Formula	Symmetry	Method	Result
monoclinic Zr3O3N2	Cm, monoclinic	r2SCAN	electron Fröhlich coupling constant 1.97; conduction-band polaron binding energy 172 meV; electron effective mass including polaronic renormalisation 1.6 m_0; valence-band Fröhlich constant 3.01; polaron binding energy for holes 265 meV; average LO phonon energy 85 meV
CsLuW2O8	P2/c	r2SCAN	electron Fröhlich coupling constant 8.23; valence-band Fröhlich constant 15.3; average LO phonon energy 47 meV
tetragonal AlPSe4	P-42c, tetragonal	r2SCAN+rVV10 and r2SCAN	electron Fröhlich coupling constant 0.757; conduction-band polaron binding energy 27 meV; electron effective mass including polaronic renormalisation 0.94 m_0; valence-band Fröhlich constant 0.782; polaron binding energy for holes 28 meV; polaron mass for holes 1.0 m_0
RbPbIO6	P6322	r2SCAN	electron Fröhlich coupling constant 2.68; conduction-band polaron binding energy 121 meV; electron effective mass including polaronic renormalisation 0.97 m_0; average LO phonon energy 45 meV
monoclinic La2MoO6	P21/c, monoclinic	r2SCAN	electron Fröhlich coupling constant 4.09; conduction-band polaron binding energy 277 meV; electron effective mass including polaronic renormalisation 6.1 m_0; valence-band Fröhlich constant 6.09; average LO phonon energy 64 meV
CuMg2InS4	I-42m	r2SCAN	electron Fröhlich coupling constant 0.507; conduction-band polaron binding energy 22 meV; electron effective mass including polaronic renormalisation 0.25 m_0; valence-band Fröhlich constant 1.54; polaron binding energy for holes 68 meV
orthorhombic HgZnS2	Pmn21, orthorhombic	r2SCAN	electron Fröhlich coupling constant 0.598; conduction-band polaron binding energy 16 meV; electron effective mass including polaronic renormalisation 0.14 m_0; valence-band Fröhlich constant 1.26; polaron binding energy for holes 35 meV; average LO phonon energy 26 meV
BaS2	Immm	r2SCAN+rVV10 and r2SCAN	electron Fröhlich coupling constant 2.23; conduction-band polaron binding energy 58 meV; electron effective mass including polaronic renormalisation 0.77 m_0; valence-band Fröhlich constant 2.49; polaron binding energy for holes 63 meV; polaron mass for holes 1.2 m_0
MgCd4Se5	I-4	r2SCAN+rVV10 and r2SCAN	electron Fröhlich coupling constant 0.485; conduction-band polaron binding energy 13 meV; electron effective mass including polaronic renormalisation 0.14 m_0; valence-band Fröhlich constant 1.20; polaron binding energy for holes 32 meV; polaron mass for holes 1.1 m_0
triclinic Na2Zn(SeO4)2·2H2O	P-1, triclinic	r2SCAN	electron Fröhlich coupling constant 3.04; conduction-band polaron binding energy 159 meV; electron effective mass including polaronic renormalisation 0.95 m_0; valence-band Fröhlich constant 7.47; average LO phonon energy 50 meV
monoclinic GaH2(BH4)	C2/c, monoclinic	r2SCAN+rVV10 and r2SCAN	electron Fröhlich coupling constant 4.08; conduction-band polaron binding energy 175 meV; electron effective mass including polaronic renormalisation 2.0 m_0; valence-band Fröhlich constant 5.99; average LO phonon energy 41 meV
trigonal SrZrTeO6	P312, trigonal	r2SCAN	electron Fröhlich coupling constant 2.56; conduction-band polaron binding energy 154 meV; electron effective mass including polaronic renormalisation 0.99 m_0; valence-band Fröhlich constant 8.75; average LO phonon energy 59 meV